First-principles data

Crystal, Space group, Case, Functional, Zero-phonon transition energy for electron capture by the q = +3 defect [eV], Lattice relaxation energy for electron capture by the +3 charge state [eV], Mean energy of the phonons coupled to electron capture by a center of charge +3 [meV], "HR factor S, lower limit (e⁻ capture, charge state +3)", Classical CC-diagram barrier to nonradiative electron trapping by a defect of charge +3 [eV], PL band maximum ħω_max for radiative capture of a CBM electron in charge state +3 [eV]
Al7BN8, Cm, Al self-interstitial, hybrid DFT (HSE06), 2.91, 1.21, 80, 15.1, 0.60, 1.70